First-principles data

Within r²SCAN with spin–orbit coupling, holes in rhombohedral CsBe2(BO3)F2 (No. 155) is found to have a maximum power factor per unit relaxation time (PF/τ) at room temperature of 13 ×10¹⁰ W/(m K² s), a maximum power factor per unit relaxation time (PF/τ) at 600 K of 20 ×10¹⁰ W/(m K² s) and a maximum power factor per unit relaxation time (PF/τ) at 900 K of 23 ×10¹⁰ W/(m K² s). Within HSE06 with spin–orbit coupling, electrons in Sc2SnTe4 (C2/m) is found to have a maximum power factor per unit relaxation time (PF/τ) at room temperature of 13 ×10¹⁰ W/(m K² s), a maximum power factor per unit relaxation time (PF/τ) at 600 K of 33 ×10¹⁰ W/(m K² s) and a maximum power factor per unit relaxation time (PF/τ) at 900 K of 53 ×10¹⁰ W/(m K² s).